{"formula": "1L-PdSe2/1L-TiNBr", "xc": "r²SCAN+rVV10", "remark": "unreliable, as it has next to no gap", "binding energy [meV/Å²]": 11.64, "spacing [Å]": 3.331, "interface dipole [eV]": -0.067}
{"formula": "tetragonal Rh4AuIn5", "sg": "P4/mmm", "xc": "r2SCAN", "absorption of a small sphere in water (400 to 700 nm) [μm²/μm³]": 21, "absorption of a small sphere in water (700 to 1350 nm) [μm²/μm³]": 6.4}
{"formula": "monoclinic Hf2Al3Ge2", "sg": "C2/m", "xc": "r2SCAN", "unscreened plasma energy of free electrons [eV]": 3.60, "least unscreened plasma energy over polarisations [eV]": 2.90, "lowest plasmon [eV]": 17.72, "sunlight absorbed by an opaque piece [%]": 42, "daylight through a 10 nm film [%]": 16, "width of hyperbolic range [eV]": 0.00}
{"formula": "CDO-type zeolite SiO2", "sg": "Cmcm", "xc": "r2SCAN", "electron density of states mass [m_e]": 0.63, "effective density of conduction states at 300 K [per cm³]": 1.3e+19, "distance to the next conduction band [eV]": 0.56, "hole mass [m_e]": 2.6, "hole density of states mass [m_e]": 4.1, "effective density of valence states at 300 K [per cm³]": 2.1e+20}
{"formula": "VB3", "sg": "C2/m", "case": "(001) surface, 16.5 Å film", "xc": "LDA", "density of states within about 0.2 eV of the Fermi level [states/eV per atom]": 0.380}
{"formula": "tetragonal MnFePd2Ni4", "sg": "P4/mmm", "case": "biaxially strained by +0.5% in the (001) plane", "xc": "LDA", "remark": "doubtful: the average over energy may be far from the value at the Fermi level itself, and can even change the other way", "spin polarisation near the Fermi level [%]": -17.13}
{"formula": "rhombohedral CuNbN2", "sg": "R-3m", "xc": "a search for surface states (r²SCAN)", "remark": "the crystal distorts in a learned potential", "calculated reach of empty surface states into the gap [eV]": 0.00, "calculated reach of filled surface states into the gap [eV]": 0.00, "calculated part of the gap that surface states fill [eV]": 0.00}
{"formula": "orthorhombic LaCrSe3", "sg": "Pnma", "case": "temperature: 300 K", "xc": "r2SCAN", "median speed (heat carriers along the worst direction) [km/s]": 1.9, "median lifetime (heat carriers along the worst direction) [ps]": 12}
{"formula": "single-layer α-In2Se3 (octahedral In down) contacted by Ta2Se", "xc": "r²SCAN+rVV10", "unrelaxed work of separation [J/m²]": 0.415, "spacing [Å]": 3.08, "work function of the contact [eV]": 3.76, "change of vacuum level on adding the sheet [eV]": 0.0335}
{"formula": "triclinic C2H7K2NO13V2", "sg": "P-1", "xc": "r²SCAN+U+rVV10", "nearest neighbours (K–O) [Å]": 2.65}
{"formula": "RhPdP", "sg": "Pnma", "xc": "r2SCAN", "elastic constant (C44) [GPa]": 70.2, "elastic constant (C55) [GPa]": 64.7, "elastic constant (C66) [GPa]": 76.2}
{"formula": "triclinic mercury(II) tellurite", "sg": "P-1", "xc": "r²SCAN + SOC", "r2SCAN gap with the coupling [eV]": 2.59}
{"formula": "MgHgTe2", "sg": "Pmn21", "case": "(100) surface, 11.5 Å film", "xc": "r2SCAN", "surface ionization energy [eV]": 5.55}
{"formula": "monoclinic ordered Ga0.25Al0.75N", "sg": "Pm", "xc": "r2SCAN", "elastic constant (C11) [GPa]": 398, "elastic constant (C12) [GPa]": 102, "elastic constant (C13) [GPa]": 102, "elastic constant (C22) [GPa]": 397, "elastic constant (C23) [GPa]": 138, "elastic constant (C33) [GPa]": 395}
{"formula": "monoclinic C22H18B2", "sg": "P21/c", "case": "at a pressure of 2 GPa", "xc": "HSE06+D3", "longest distance from H to its first shell of neighbours [Å]": 1.094, "change in volume [%]": -11.55}
{"formula": "Cs3Ba2PuO6", "sg": "C2/m", "xc": "r²SCAN+U", "sizes of spin moments (with spin-orbit coupling, Pu) [μB]": 2.65, "net spin moment (with spin-orbit coupling) [μB per formula unit]": 2.84}